r²SCAN with HSE06 band edges run on KScO2 (R-3m), antisite K on the Sc sublattice (K_Sc) (remark: further charges may be stable) finished: emission linewidth at 300 K for electron capture by the -1 charge state = 0.64 eV
r²SCAN with HSE06 band edges run on triclinic CaGe2O5, vacancy on the O sublattice (V_O), site 2i at 0.07 0.93 0.25 (remark: further charges may be stable) finished: PL FWHM (300 K, hole capture, initial charge 0) = 0.74 eV